First-principles data

## ordered PtGe$_{0.5}$Si$_{0.5}$ in P2$_1$/m
GGA-PBE results
unit cell volume (8 atoms): 129.7 Å³

## Ga$_3$In$_2$Sb$_5$ in R3m
DFT-LDA results
unit cell volume (hexagonal axes): 905.1 Å³
number of formula units Z: 3
volume per atom: 30.17 Å³

## SrB$_6$ in Pm$\bar{3}$m
GGA-PBEsol results
unit cell volume (7 atoms): 72.82 Å³

## ScTlO$_2$ in Pmmn
r²SCAN results
unit cell volume: 133.9 Å³
number of formula units Z: 2

## Cu$_5$Zn$_7$Ca$_2$Ge$_4$ in Fmm2
PET-OMat-S (machine-learned potential) results
unit cell volume: 1182 Å³
number of atoms in the cell: 72
volume per atom: 16.42 Å³

## Hf$_2$Mg$_2$AsP$_3$ in Pm
HSE results
unit cell volume (8 atoms): 153.2 Å³
volume per atom: 19.15 Å³

## ordered Ge$_{0.5}$Si$_{0.5}$O$_2$ in Pmn2$_1$
GGA-PBE results
unit cell volume: 107.3 Å³
number of atoms in the cell: 12

## Ga$_2$PtCs in R$\bar{3}$m
r2SCAN+rVV10 results
unit cell volume (hexagonal axes): 324.5 Å³
number of atoms in the cell: 12

## Zr2In in P63/mmc
PET-OMAD-S (machine-learned potential) results
unit cell volume (6 atoms): 129.6 Å³

## CoPtO$_2$ in R$\bar{3}$m
MACE-MPA-0 (machine-learned potential) results
unit cell volume (hexagonal axes): 130.4 Å³
number of formula units Z: 3
volume per atom: 10.87 Å³

## 1T-PtSe2 in P-3m1
DFT-LDA results
unit cell volume (Z = 1): 60.15 Å³

## Ni$_{12}$NdGdP$_7$ in P$\bar{6}$
PBE+U results
unit cell volume: 265.0 Å³
number of atoms in the cell: 21

## Co$_4$Fe$_3$S in Im$\bar{3}$m
GGA-PBE results
unit cell volume: 186.1 Å³
number of atoms in the cell: 16
volume per atom: 11.63 Å³

## NiAgGaAl in F-43m
optB88-vdW results
unit cell volume: 231.6 Å³
number of atoms in the cell: 16

## PdRh$_3$La$_4$ in Pmm2
r²SCAN results
unit cell volume: 192.3 Å³
number of atoms in the cell: 8

## Mn$_6$CrGe$_6$ in P6/mmm
r²SCAN results
unit cell volume: 183.0 Å³
number of formula units Z: 1

## HgAuS in C2/m
GGA-PBEsol results
unit cell volume (12 atoms): 284.6 Å³

## InSiCN in P3m1
DFT-LDA results
unit cell volume (4 atoms): 48.94 Å³
volume per atom: 12.24 Å³

## Cd2SCl2 in I-4m2
r2SCAN+D4 results
unit cell volume (Z = 2): 268.5 Å³
volume per atom: 26.85 Å³

## B19 PtTi in Pmma
r²SCAN results
unit cell volume: 61.84 Å³
number of atoms in the cell: 4
volume per atom: 15.46 Å³

## ZrHf$_3$Se$_6$Te$_2$ in Cm
rVV10 results
unit cell volume: 657.8 Å³
number of atoms in the cell: 24

## fluorite-type Al$_2$Cu
r2SCAN+rVV10 results
unit cell volume (12 atoms): 187.6 Å³

## Al$_2$GaInO$_6$ in Cm
SevenNet-l3i5 (machine-learned potential) results
unit cell volume: 223.7 Å³
number of atoms in the cell: 20

## Al$_3$NiRhPt in I4/mmm
optB88-vdW results
unit cell volume: 322.1 Å³
number of atoms in the cell: 24